First-principles data

K1 Li1 S2 Zn1 (I4̄m2, #119) by HSE => theoretical smallest direct band-gap energy Eg,dir 3.72 eV
La7 O24 Sc8 Th1(101) surface (Pm, #6) by r²SCAN => γ_surf 1.25 J/m²
CaZn7O8 (P3m1) by r²SCAN => density 5.24 g cm⁻³, E_hull (compound itself excluded from the hull) 39 meV per atom, cohesive energy per atom 3.99 eV/atom
Au1 Na1 Pa1 Te3 (P2₁/m, #11) by r2SCAN+rVV10 => valence-band separation Ev1 − Ev2 within the VBM spin channel 0.00 eV
Au2 Ru1 Zr1 (P4/mmm, #123) by GGA-PBEsol => frequency of the lowest Γ-point optical mode (negative values denote imaginary frequencies) 96.10 cm-1, phonon-limited basal-plane resistivity at 300 K 14.71 μΩ-cm, c-axis electron-phonon resistivity at 300 K 14.23 μΩ-cm, λ 0.120, electronic mean free path ℓ at 300 K 52.92 nm
Ga2 Ti1 Zr2 (P4/mbm, #127) by r²SCAN => maximum ρλ over the transport axes 42.6 ×10⁻¹⁶ Ω m²
Hg4AsP7 (P1) by r²SCAN => formation enthalpy 0.00 eV/atom
Cu2HgSiS4 (Pmn21), Al on Si's site, in the growth that favours it most by r2SCAN with HSE06 band edges => ΔEf(q = 0) with the Fermi energy at the VBM 1.10 eV, ΔEf(q = -1) with the Fermi energy at the VBM 1.17 eV
Ac1 O3 Pt1 Rb1 (C2/m, #12) by r²SCAN => formation energy relative to the convex hull 26 meV per atom, cohesive energy per atom 5.19 eV/atom, density 8.55 g cm⁻³, energy of formation including the spin-orbit interaction -2.104 eV/atom
3R-YCuO₂, +1% uniaxial strain along [11-20] by GGA-PBEsol => average volume per atom 15.1 A^3/atom
As1 Pr1 S1 (Pnma, #62), free carriers (electrons) by r2SCAN+SOC (remark: The undoped crystal's own electrons and holes change the coefficient by 10 μV/K or more up to 10¹⁸ per cm³ at 300 K, up to 10¹⁹ at 600 K and up to 10²⁰ at 900 K, and the second set's often at heavier doping and lower temperature too. Those values hang on the gap, and on giving electrons and holes the same relaxation time. r2SCAN usually makes a gap too narrow. In the DFT code and without spin-orbit coupling, HSE06 gives these bands a gap of 0.05 eV) => Seebeck coefficient at 600 K and a carrier concentration of 1e+18 cm⁻³ -66 uV/K, Seebeck coefficient at 600 K and a carrier concentration of 1e+19 cm⁻³ -138 uV/K, Seebeck coefficient at 600 K and a carrier concentration of 1e+20 cm⁻³ -115 uV/K, Seebeck coefficient at 600 K and a carrier concentration of 1e+21 cm⁻³ -36 uV/K
Ba1 Ca1 O7 V2 (Pnma, #62) by r²SCAN => elastic tensor component C11 89.9 GPa, elastic tensor component C12 46.8 GPa, elastic tensor component C13 38.9 GPa, elastic tensor component C22 110 GPa, elastic tensor component C23 31.1 GPa, elastic tensor component C33 72.1 GPa
Hf1 In2 Se3 (C2/m, #12) by r2SCAN+rVV10 => modulus of rigidity 20 GPa, Young's modulus of elasticity 51 GPa
Ibam SiSe₂(110)/I4̄2d CdGeAs₂(100) interface by r2SCAN+rVV10 with HSE06 band edges => valence band discontinuity ΔEv (positive if higher in SiSe₂) -1.76 eV, conduction band discontinuity ΔEc (positive if higher in SiSe₂) 0.44 eV
Y2Ni3CuSn4 (P-4m2) by r²SCAN => maximum ρλ over the transport axes 18.9 ×10⁻¹⁶ Ω m²
Fe1 O4 Ru1 (P2₁/c, #14), at 300 K by r2SCAN+U => κph 16 W m⁻¹ K⁻¹, lattice thermal conductivity κ_pure of isotopically pure material 17 W m⁻¹ K⁻¹, κL at 100 nm grain size 9.8 W m⁻¹ K⁻¹, phononic thermal diffusivity 5.6 mm²/s, CV/V 2.94 MJ/(m³ K), mode-heat-capacity-weighted average anharmonic linewidth as a percentage of frequency 1.7
Ba1 Ca1 Zn1 (I4mm, #107) by r²SCAN => interband contribution to ε2 at 3 eV 4.3, interband contribution to ε2 at 5 eV 3.4
PtS (P42/mmc), (100) surface, ending in half a plane of PtS2 over Pt, from the bulk band edges by r²SCAN => surface electron affinity χ 5.22 eV
Cu1 P2 Sc1 (P4/nmm, #129) by r²SCAN => real dielectric function ε1(633 nm) 1.8, imaginary permittivity ε″ at 633 nm 17
Cl2 Cs2 I2 Mg1 (I4/mmm, #139) by r²SCAN => frequency of the lowest Γ-point optical mode (negative values denote imaginary frequencies) 37.20 cm-1, direction-averaged optical dielectric constant 2.986, directionally averaged long-wavelength refractive index 1.728, optical birefringence (extraordinary minus ordinary) 0.010
As1 O7 Re1 Te1 (Pc, #7) by HSE => theoretical band gap Eg 4.18 eV
Rb2AlF6 (P-3m1) by GGA-PBEsol => frequency of the lowest Γ-point optical mode (negative values denote imaginary frequencies) 45.98 cm-1
Ba1 Mg1 O2 (P3₁21, #152) by G0W0 from r2SCAN, with spin-orbit coupling where it matters, at 300 K => G0W0 hole density-of-states effective mass 11.34 m₀
As4 Ba3 Zn2 (C2/m, #12) by r2SCAN+rVV10 => volume-normalized absorption cross section of a small nanosphere in water (400–700 nm) 7.1 μm²/μm³, volume-normalized absorption cross section of a small nanosphere in water (700–1350 nm) 1.1 μm²/μm³
In1 Mg1 Sn6 (P4/mmm, #123) by r²SCAN => maximum ρλ over the transport axes 10.3 ×10⁻¹⁶ Ω m²
Li6LaAs3 (P31m) by r²SCAN => density 3.73 g cm⁻³, E_hull (compound itself excluded from the hull) 69 meV per atom, cohesive energy per atom 3.17 eV/atom
Ga2 Mg2 S3 Te2 (P3̄m1, #164) by HLE17 => electron effective mass m* 0.37 m₀
Hg2 S1 Se2 Zn1 (P3m1, #156), at 3 GPa by HSE => density of states within about 0.2 eV of the Fermi energy 0.288 states/eV per atom
KY3F10 (Fm-3m), Mg on Y's site by r2SCAN with HSE06 band edges => acceptor ionization energy (0/−) 3.14 eV, charge-state transition level (0/−) under the CBM 6.02 eV
O3 Se1 Zn1 (Pnma, #62) by r²SCAN => electron DOS mass mde 1.6 m₀, NC (300 K) 5e+19 per cm³, splitting between the lowest and second-lowest conduction bands 0.00 eV, mh 2.7 m₀, hole DOS effective mass 4.2 m₀, valence band effective density of states Nv at 300 K 2.1e+20 per cm³
Cu1 Mn1 O2 (C2/m, #12), at 300 K by r2SCAN+U => κL along a 10 W m⁻¹ K⁻¹, b-axis lattice thermal conductivity 28 W m⁻¹ K⁻¹, c-axis lattice thermal conductivity 31 W m⁻¹ K⁻¹
Rh1 Sc3 Zr1 (C2/m, #12) by r²SCAN => K0 80 GPa